{"formula": "CsLiZnTe2", "sg": "I-4m2", "xc": "HLE17", "electron effective mass [electron masses]": 0.26}
{"formula": "Ba4PSe2Br", "sg": "#10", "xc": "r2SCAN+rVV10", "electron effective mass [electron masses]": 0.43}
{"formula": "AlSbO4", "sg": "Cmmm", "xc": "r2SCAN", "electron effective mass [electron masses]": 0.32}
{"formula": "K4CaBr6", "sg": "R-3c", "xc": "r2SCAN+rVV10", "electron effective mass [electron masses]": 0.39}
{"formula": "Fe4(PO4)3(OH)3", "sg": "C2/c", "xc": "r2SCAN+U", "electron effective mass [electron masses]": 48.00}
{"formula": "ordered Sr0.8Ca0.2O", "sg": "#87", "xc": "r2SCAN", "remark": "doubtful", "electron effective mass [electron masses]": 0.53}
{"formula": "ZnBeTe2", "sg": "#31", "xc": "r2SCAN+rVV10", "electron effective mass [electron masses]": 0.48}
{"formula": "Ga3AlO6", "sg": "Pna21", "xc": "r2SCAN+rVV10", "electron effective mass [electron masses]": 0.31}